Calculated properties

CuPd₆Ni in No. 123; r²SCAN; CIE 1976 lightness: 87; CIELAB a*: 1; b* coordinate in CIELAB colour space: 4; metric chroma C*_ab: 4